Calculated properties

## KTlMnF6 (space group P-31c)
r2SCAN+U results
hole effective mass mh* in the (001) plane: 30 m0

## LiLa4CoO8 (space group Cmmm, orthorhombic)
DFT-HSE06 results
high-frequency dielectric constant: 4.65
refr. index: 2.16
birefringence: 0.026
sub-bandgap reflectance: 0.134
electronic polarizability αe: 23.9 Å³ per formula unit

## InGa3O6 (space group P-1, triclinic)
DFT-r2SCAN results
mean onsite force constant of the indium atoms: 299 N/m
mean onsite force constant of the gallium atoms: 324 N/m
mean onsite force constant of the oxygen atoms: 244 N/m

## P4ON6 (space group Pnnm, orthorhombic), N antisite on the O site
r2SCAN with HSE06 band edges results
E_ZPL (electron capture, initial charge 0): 4.48 eV
lattice relaxation energy for electron capture by the 0 charge state: 0.69 eV
average phonon energy for electron capture in charge state 0: 114 meV
emission peak energy for radiative electron capture in charge state 0: 3.79 eV
emission FWHM at 300 K for electron capture in charge state 0: 0.67 eV

## CeScO2Se (space group P4mm, tetragonal)
DFT-r2SCAN results
zz component of the Sc electric-field-gradient tensor in its principal axis system: 5.25 ×10²¹ V/m²
(Vxx − Vyy)/Vzz at the Sc site: 0.02
magnitude of e²qQ/h at the Sc site: 27.9 MHz
highest pure quadrupole resonance frequency of scandium: 5.99 MHz
zz component of the O electric-field-gradient tensor in its principal axis system: -1.30 ×10²¹ V/m²
(Vxx − Vyy)/Vzz at the O site: 0.30

## LaSn4 (space group Imma, orthorhombic)
DFT-r2SCAN results
electron occupation of the 5p subshell per tin atom: 2.4
barycentre of the filled part of the Sn 5p band referenced to the Fermi energy: -2.82 eV

## K2Cr2O7 (space group C2/c, monoclinic)
DFT-HSE06 results
computed minimum direct energy gap: 4.23 eV

## θ-Al2O3 (space group C2/m), Be on Al's site, site 4i at 0.09 0 0.3
DFT-HSE06 results
remark: further charges may be stable
(-1/0) level relative to the valence band maximum: 1.13 eV
(-1/0) level's depth below the conduction band minimum: 5.45 eV